PBEsol gives a (11-20) film of Ca2Mg2Cu (about 8 Å thick (on the ordered crystal's own axes), with Li for the outermost Ca) a mean distance to the closest neighbouring atom of 2.740 Å, a thickness t measured between outermost atomic centres of 5.052 Å and a substituent–host NN distance in the slab of 2.838 Å.
HSE06 gives the (001) surface of TlAt [Fm-3m] (10.5 Å film) a mean distance to the closest neighbouring atom of 3.527 Å, a height difference between the highest and lowest nuclei in the film of 7.123 Å and a minimum atomic pair distance r_min of 3.492 Å.
r²SCAN gives Cu₂O₃ [Fdd2] (on the lattice of Ag2O3) a mean distance to the closest neighbouring atom of 1.858 Å and a Cu-site bond length averaged over the 4 nearest neighbours of 1.932 Å.
r²SCAN gives a Hf₂C(11-20) slab [R-3m] (8.2 Å film) a mean distance to the closest neighbouring atom of 2.190 Å, a height difference between the highest and lowest nuclei in the film of 6.513 Å and a minimum atomic pair distance r_min of 2.132 Å.
r²SCAN predicts that K₂TeBr₄I₂ [I4/m] (+3% biaxial strain in the (001) plane, other dimensions held) has a mean distance to the closest neighbouring atom of 2.958 Å, a minimum first-shell coordination distance d_min of Br of 2.731 Å and a distance from bromine to the furthest atom in its first coordination sphere of 2.731 Å.
HSE06 gives WSnO4 [Pnna] (+2.25% biaxial strain in the (100) plane, other dimensions held) a mean distance to the closest neighbouring atom of 1.887 Å, a minimum first-shell coordination distance d_min of Sn of 2.204 Å and a distance from tin to the furthest atom in its first coordination sphere of 2.395 Å.
r²SCAN predicts that a MgHfPtPd(110) slab [F-43m] (11.4 Å film) has a mean distance to the closest neighbouring atom of 2.719 Å, a height difference between the highest and lowest nuclei in the film of 9.496 Å and a minimum atomic pair distance r_min of 2.649 Å.
r²SCAN predicts that MgMn₄S₃Se₂ [R3m] (on the lattice of MgCd4S3Se2) has a mean distance to the closest neighbouring atom of 2.546 Å and a Mn-site bond length averaged over the 4 nearest neighbours of 2.578 Å.
r²SCAN gives Ta₂Pd [P4/nmm] (+0.75% shear strain between [001] and [100]) a mean distance to the closest neighbouring atom of 2.744 Å, a minimum first-shell coordination distance d_min of Ta of 2.708 Å and a distance from tantalum to the furthest atom in its first coordination sphere of 3.296 Å.
HSE06 gives a FeSeS(001) slab [P2₁3] (11.0 Å film) a mean distance to the closest neighbouring atom of 2.247 Å, a height difference between the highest and lowest nuclei in the film of 9.836 Å and a minimum atomic pair distance r_min of 2.215 Å.
r²SCAN gives Zr₂CuAl₂ [P4/mbm] (on the lattice of Zr2AuAl2) a mean distance to the closest neighbouring atom of 2.655 Å and a Cu-site bond length averaged over the 4 nearest neighbours of 2.543 Å.
r²SCAN predicts that a CaIr₂O₆(11-20) slab [P-31m] (7.9 Å film) has a mean distance to the closest neighbouring atom of 1.943 Å, a height difference between the highest and lowest nuclei in the film of 7.183 Å and a minimum atomic pair distance r_min of 1.797 Å.
rev-vdW-DF2 gives Zr₃S₃Se₂Te [P3m1] (on the lattice of Ti3S3Se2Te) a mean distance to the closest neighbouring atom of 2.614 Å and an average Zr-site bond length (first coordination sphere) of 2.578 Å.
r²SCAN gives matlockite-type BaFCl [P4/nmm] (+2.4% shear strain between [001] and [110]) a mean distance to the closest neighbouring atom of 2.838 Å, a minimum first-shell coordination distance d_min of Cl of 3.227 Å and a distance from chlorine to the furthest atom in its first coordination sphere of 3.379 Å.
r²SCAN predicts that Nb₁₅In [Pm-3m] (+1.5% shear strain between [001] and [110]) has a mean distance to the closest neighbouring atom of 2.823 Å, a minimum first-shell coordination distance d_min of In of 2.934 Å and a distance from indium to the furthest atom in its first coordination sphere of 3.314 Å.
HSE06 predicts that an ordered Cd₀.₅Hg₀.₅S(100) slab [Pna2₁] (3.6 Å film) has a mean distance to the closest neighbouring atom of 2.456 Å, a height difference between the highest and lowest nuclei in the film of 1.720 Å and a minimum atomic pair distance r_min of 2.456 Å.